DFT results

Task: estimate the r2SCAN result for Ca<sub>5</sub>GaGe<sub>2</sub> (space group I4/mcm) (remark: metallic, and in good metals electrons carry most of the heat).
Answer: bulk over shear modulus 1.46, longitudinal sound speed 4.85 km/s, transverse sound speed 2.90 km/s, mean sound speed 3.21 km/s, Debye temperature 314 K and minimum lattice thermal conductivity 0.64 W/(m K)

Q: What does r2SCAN+rVV10 give for C6H8MnN10O2 (space group Aea2)?
A: The bulk over shear modulus is 2.25, the longitudinal sound speed is 5.00 km/s, the transverse sound speed is 2.64 km/s, the mean sound speed is 2.95 km/s, the Debye temperature is 417 K and the minimum lattice thermal conductivity is 1.3 W/(m K).

Task: estimate the r2SCAN+rVV10 result for Sr<sub>4</sub>P<sub>2</sub>Se (space group Fd-3m).
Answer: bulk over shear modulus 3.96, longitudinal sound speed 3.83 km/s, transverse sound speed 1.67 km/s, mean sound speed 1.88 km/s, Debye temperature 168 K and minimum lattice thermal conductivity 0.36 W/(m K)

Q: What does r2SCAN give for La2Ni3AuGe4 (space group P-4m2) (remark: metallic, and in good metals electrons carry most of the heat)?
A: The bulk over shear modulus is 2.14, the longitudinal sound speed is 4.69 km/s, the transverse sound speed is 2.51 km/s, the mean sound speed is 2.81 km/s, the Debye temperature is 319 K and the minimum lattice thermal conductivity is 0.79 W/(m K).

Q: What does r2SCAN give for Ga2O(PO4) (space group P-1)?
A: The bulk over shear modulus is 1.64, the longitudinal sound speed is 6.33 km/s, the transverse sound speed is 3.67 km/s, the mean sound speed is 4.07 km/s, the Debye temperature is 552 K and the minimum lattice thermal conductivity is 1.6 W/(m K).

Task: estimate the r2SCAN result for La<sub>3</sub>Au<sub>2</sub>Ga<sub>4</sub> (space group C2/m) (remark: metallic, and in good metals electrons carry most of the heat).
Answer: bulk over shear modulus 1.81, longitudinal sound speed 3.88 km/s, transverse sound speed 2.19 km/s, mean sound speed 2.44 km/s, Debye temperature 253 K and minimum lattice thermal conductivity 0.56 W/(m K)

Q: What does r2SCAN give for NdAuAl (space group Pnma) (remark: metallic, and in good metals electrons carry most of the heat)?
A: The bulk over shear modulus is 2.30, the longitudinal sound speed is 3.91 km/s, the transverse sound speed is 2.05 km/s, the mean sound speed is 2.29 km/s, the Debye temperature is 243 K and the minimum lattice thermal conductivity is 0.56 W/(m K).

Task: estimate the r2SCAN+rVV10 result for the rubidium lanthanum sulfide RbLaS2 (space group R-3m).
Answer: bulk over shear modulus 1.73, longitudinal sound speed 4.35 km/s, transverse sound speed 2.48 km/s, mean sound speed 2.76 km/s, Debye temperature 263 K and minimum lattice thermal conductivity 0.53 W/(m K)